Simulation summary

BaSrScNbO6 (space group R3) by DD-RSH-CAM => calculated smallest direct gap 5.415 eV
SnGeSi6 (space group Pmm2) by HSE06 => calculated smallest direct gap 0.858 eV
CsSbTe2 (space group R3m, no. 160), applied [0001]–[11-20] shear of +1.2% by DD-RSH-CAM => calculated smallest direct gap 1.632 eV
PbTiF6 (space group Fm-3m), -1.5% uniaxial strain along [001] by HISS => calculated smallest direct gap 5.890 eV
La2O6PbSr (space group R-3, no. 148), cell parameters taken from SrLa2SnO6 by HSE06 => calculated smallest direct gap 4.939 eV
Br4Cl2HfIn2 (space group C2/m, no. 12), (001) facet, film thickness 17.9 Å by PBEsol => calculated smallest direct gap 2.719 eV
Cd2Mg2S3Te (space group R3m, no. 160), (11-20) facet, film thickness 10.5 Å by r2SCAN+rVV10 => calculated smallest direct gap 1.919 eV
BrF2Rb (space group P63/mmc, no. 194), +2% (0001) biaxial strain by HISS => calculated smallest direct gap 5.604 eV, energy relative to the unstrained cell 1.217 meV/atom, mean in-plane stress, positive in tension 0.349 GPa